Hg2 Te5 Zn3 [I-4m2, no. 119] by DFT (PBEsol) -> unit cell volume 609.8 Å³, number of formula units Z 2
KAg2SbS4 [I-42m] by r2SCAN+rVV10 -> volume of the conventional unit cell (Z = 2) 393.4 Å³
Ge2 Sb2 Se2 Te3 [Cm, no. 8] by PET-MAD-S 1.6 (machine-learned potential) -> unit-cell volume 545.3 Å³, number of atoms in the cell 18
Cu2 In1 Pd1 Sn8 [I4/mmm, no. 139] by r2SCAN meta-GGA -> cell volume V (24 atoms) 583.9 Å³
Ge2 Ni2 Ti1 Zr1 [R3m, no. 160] by r2SCAN+rVV10 -> unit cell volume (hexagonal axes) 281.8 Å³, number of formula units Z 3
Ag1 Br4 Li2 Rb1 [I-42m, no. 121] by r2SCAN+rVV10 -> cell volume 454.4 Å³, number of atoms in the cell 16, volume per atom 28.40 Å³
I1 S4 Ta1 [P2/m, no. 10] by r2SCAN+rVV10 -> unit-cell volume 327.0 Å³, number of atoms in the cell 12
Cu1 Ga6 Rh1 [Cmmm, no. 65] by r2SCAN meta-GGA -> unit cell volume (Z = 2) 271.4 Å³